First-principles data

2H-aluminum nitride, hydrogen–magnesium complex (H_i–Mg_Al)
functional: r²SCAN
pairing energy (positive = bound) for Mg_Al⁰ + H_i¹⁺ ⇌ (Mg_Al–H_i)¹⁺: 0.65 eV
pairing energy (positive = bound) for Mg_Al¹⁻ + H_i¹⁺ ⇌ (Mg_Al–H_i)⁰: 1.14 eV
pairing energy (positive = bound) for Mg_Al¹⁻ + H_i¹⁻ ⇌ (Mg_Al–H_i)²⁻: -0.40 eV

monoclinic hafnium dioxide, nitrogen–nitrogen complex (N_i–N_i)
functional: r²SCAN
remark: the host may rearrange around N_i–N_i(-4); N_i–N_i(-4) may not be converged; N_i(-3) can rearrange into a lower defect; the host may rearrange around N_i(-3); N_i can rearrange into a lower defect
pairing energy (positive = bound) for N_i³⁻ + N_i¹⁻ ⇌ (N_i–N_i)⁴⁻: 1.08 eV

hexagonal gallium(III) nitride, hydrogen–manganese complex (H_i–Mn_Ga)
functional: HSE06
pairing energy (positive = bound) for Mn_Ga¹⁺ + H_i¹⁺ ⇌ (Mn_Ga–H_i)²⁺: -0.05 eV
pairing energy (positive = bound) for Mn_Ga⁰ + H_i¹⁺ ⇌ (Mn_Ga–H_i)¹⁺: 0.58 eV
pairing energy (positive = bound) for Mn_Ga¹⁻ + H_i¹⁺ ⇌ (Mn_Ga–H_i)⁰: 1.10 eV

HfZrO4 in Pc, Mg on Hf's site next to Sr on Hf's site, an ordered alloy
functional: PBE0
remark: the host may rearrange around Mg_Hf(0)
pairing energy (positive = bound) for Mg_Hf⁰ + Sr_Hf⁰ ⇌ (Mg_Hf–Sr_Hf)⁰: 1.37 eV

silicon-I, chromium–germanium complex (Cr_i–Ge_Si)
functional: HSE06
pairing energy (positive = bound) for Fermi level at the valence band maximum: -0.01 eV
pairing energy (positive = bound) for Fermi level in the middle of the gap: -0.01 eV
pairing energy (positive = bound) for Fermi level at the conduction band minimum: -0.01 eV
pairing energy (positive = bound) for neutral defects: -0.02 eV

hexagonal lanthanum(III) oxide, hafnium–germanium complex (Hf_La–Ge_La)
functional: HSE06
remark: the host may rearrange around Ge_La–Hf_La(0)
pairing energy (positive = bound) for Ge_La¹⁻ + Hf_La¹⁺ ⇌ (Ge_La–Hf_La)⁰: 0.52 eV

ZB gallium(III) arsenide, tin–oxygen complex (Sn_Ga–O_As)
functional: HSE06
pairing energy (positive = bound) for Fermi level at the valence band maximum: -0.35 eV
pairing energy (positive = bound) for Fermi level in the middle of the gap: 0.57 eV
pairing energy (positive = bound) for neutral defects: 1.61 eV

beta-silicon nitride in P6_3/m, carbon–carbon complex (C_Si–C_Si)
functional: HSE06
pairing energy (positive = bound) for Fermi level at the valence band maximum: 0.32 eV
pairing energy (positive = bound) for Fermi level in the middle of the gap: -0.11 eV
pairing energy (positive = bound) for neutral defects: -0.11 eV

corundum (aluminium oxide), zirconium–germanium complex (Zr_Al–Ge_Al)
functional: HSE06
remark: some electrons of Ge_Al–Zr_Al(-4) may be the host's own; Ge_Al–Zr_Al(-4) may not be converged; the host may rearrange around Ge_Al–Zr_Al(-4); some electrons of Ge_Al(-3) may be the host's own
pairing energy (positive = bound) for Ge_Al³⁻ + Zr_Al¹⁻ ⇌ (Ge_Al–Zr_Al)⁴⁻: 0.99 eV

alpha-quartz SiO2 in P3221, C on Si's site next to interstitial F
functional: HSE06
remark: C_Si–F_i(+1) can rearrange into a lower defect; C_Si–F_i can rearrange into a lower defect; F_i(+1) can rearrange into a lower defect; F_i can rearrange into a lower defect
pairing energy (positive = bound) for Fermi level at the valence band maximum: 1.06 eV

3C-SiC in F-43m, Al on Si's site next to N on C's site
functional: HSE06
pairing energy (positive = bound) for Fermi level in the middle of the gap: 1.05 eV
pairing energy (positive = bound) for Fermi level at the conduction band minimum: 1.05 eV

monoclinic gallia, tin–lithium complex (Sn_Ga–Li_Ga)
functional: HSE06
pairing energy (positive = bound) for Fermi level at the host's own trapped hole's level: -0.06 eV
pairing energy (positive = bound) for Fermi level in the middle of the gap: 0.97 eV
pairing energy (positive = bound) for Fermi level at the conduction band minimum: 0.97 eV
pairing energy (positive = bound) for neutral defects: 3.38 eV

IGZO in P2/m, vacancy–nitrogen complex (V_Ga–N_O), atomically ordered alloy
functional: PBE0
remark: the host may rearrange around N_O–v_Ga(+2); the host may rearrange around N_O(+2); the host may rearrange around v_Ga(0); v_Ga can rearrange into a lower defect
pairing energy (positive = bound) for N_O²⁺ + V_Ga⁰ ⇌ (N_O–V_Ga)²⁺: 6.02 eV